DFT results

Compound & Symmetry & Functional & Result \\
\hline
sodium barium iridium oxide (NaBa$_{3}$Ir$_{2}$O$_{9}$) & P6$_{3}$/mmc, no. 194 & r2SCAN shifted to the HSE06 gap & computed onset above band gap 0.09 eV; onset of direct absorption at 10 per μm 1.33 eV; direct absorption at 589 nm 19 per μm; efficiency of an ideal solar cell 0.5 μm thick by direct absorption 29.5 % \\
YSnOS$_{2}$ & P4/nmm, no. 129 & r2SCAN+rVV10 & elastic constant (C11) 169 GPa; elastic constant (C12) 55.8 GPa; elastic constant (C13) 35.9 GPa; elastic constant (C33) 60.4 GPa; elastic constant (C44) 19.5 GPa; elastic constant (C66) 58.7 GPa \\